Computed values

ZnSe (P42/mnm) by DFT (PBEsol) -> ε(0) 9.6; vs lab value: ZnSe (phase not stated): static permittivity 8.8 (linear extrapolation to 0 K from data above 100 K)
Mg3Au2In (Pmc21), Zn substituting for In, 1 in 4 by DFT (PBEsol) (remark: doubtful) -> substitution energy E_sub 0.20 eV
AsFeO6V (P4_2nm) by r2SCAN+U shifted to the HSE06 gap -> direct absorption onset at α = 1 μm⁻¹ 3.08 eV, theoretical absorption edge offset above Eg 0.12 eV, direct absorption onset at α = 10 μm⁻¹ 3.52 eV, direct contribution to the absorption coefficient at 589 nm 0.00 per μm, limiting efficiency of a 0.5-micrometre-thick solar cell based on the direct absorption spectrum 3.7 %
Br4Cs2F2U (C2/m) by r2SCAN+U -> effective density of states in the valence band at 300 K 1.4e+20 per cm³, spacing between the uppermost valence band and the next one of like spin 0.19 eV, energy distance to the opposite-spin VBM 1.08 eV
Ag3In (Pmm2) by r2SCAN meta-GGA -> optical dielectric constant (real part, 633 nm) -20, optical dielectric constant (imaginary part, 633 nm) 13
BiHg3ISe4(11-23) surface (P6_3mc) by r2SCAN meta-GGA -> E_surf 0.25 J/m2
CrPPd, (10-10) surface slab, with a thickness of about 11 Å by DFT (PBEsol) -> net magnetic moment μ 1.04 μB/atom
Mg3Ni2Cu (Cmmm) by r2SCAN meta-GGA -> atomic volume 14.2 Å³/atom
Au2I4Mn (I-42m) by HSE06 hybrid DFT -> magnitude of the largest Mn magnetic moment within atomic spheres 4.53 Bohr magnetons
Ga4ScTi2 (I4/mmm) by r2SCAN meta-GGA -> Ga 4p orbital occupancy per atom 2.4, occupied Ga 4p band center relative to the Fermi level -3.15 eV
Ba2MnO4 (I4/mmm) by r2SCAN+U -> formation energy from the elements -2.62 eV atom⁻¹
AlCu7 (Fm-3m) by r2SCAN meta-GGA -> mean Bader charge on copper atoms -0.23 e, mean Bader charge on aluminum atoms 1.61 e
CaFe2HO9P2 (Pbam) by r2SCAN+U -> 11 component of the elastic stiffness tensor in Voigt notation 159 GPa, 12 component of the elastic stiffness tensor in Voigt notation 75.6 GPa, 13 component of the elastic stiffness tensor in Voigt notation 53.1 GPa, 22 component of the elastic stiffness tensor in Voigt notation 209 GPa, 23 component of the elastic stiffness tensor in Voigt notation 78.1 GPa, 33 component of the elastic stiffness tensor in Voigt notation 214 GPa
NiO6RhTe (P4_2nm) by r2SCAN+U -> net magnetic moment μ 0.33 μB/atom
CaF6Ir (R-3) by HSE06 hybrid DFT -> magnitude of the largest Ir magnetic moment within atomic spheres 0.55 Bohr magnetons
Sr2Pd3Sb3 (Immm) by r2SCAN+rVV10 -> product of resistivity and electron mean free path along the least favourable axis 43.6 ×10⁻¹⁶ Ω m²
InLa2Te (R-3m) by SevenNet-l3i5 (machine-learned potential) (remark: doubtful: it relaxed to a cell whose proportions differ from the given one's by over 8%) -> atomic volume 36.0 Å³/atom
copper thiophosphate (Cu3PS4) (Pmn2_1), Cu_i by HSE06 hybrid DFT -> (+/-) defect level above the top of the valence band 1.58 eV, (+/-) defect level below the bottom of the conduction band 0.66 eV
MoNb8V2 (C2/m) by r2SCAN meta-GGA -> mean Bader charge on niobium atoms 0.03 e, mean Bader charge on vanadium atoms 0.23 e, mean Bader charge on molybdenum atoms -0.73 e
Al6NiPt3(02-21) surface (P-3m1), spin-paired calculation by r2SCAN meta-GGA -> E_surf 1.42 J/m2
Ru2FeSi (Fm-3m), (111) surface, ending in Ru over Fe by r2SCAN meta-GGA -> vacuum work function 4.00 eV
O6PtPuZn (P-31c) by r2SCAN meta-GGA -> spacing between the uppermost valence band and the next one of like spin 0.23 eV
Co6CuP4 (P-6m2) by r2SCAN meta-GGA (remark: metallic, and in good metals electrons carry most of the heat) -> Pugh's ratio B/G 2.30, speed of longitudinal sound waves 6.91 km/s, transverse sound velocity 3.63 km/s, Debye velocity 4.06 km/s, Debye temperature (ΘD) 545 K, minimum lattice thermal conductivity 1.6 W/(m K)
Pd5Sb2Sr (Immm) by r2SCAN meta-GGA -> main component Vzz of the EFG tensor at Sr 2.63 ×10²¹ V/m², Sr quadrupolar asymmetry parameter ηQ 0.88, absolute value of eQV_zz/h at the strontium nucleus 19.4 MHz, highest-frequency Sr NQR line 3.02 MHz, main component Vzz of the EFG tensor at Sb 15.5 ×10²¹ V/m², Sb quadrupolar asymmetry parameter ηQ 0.84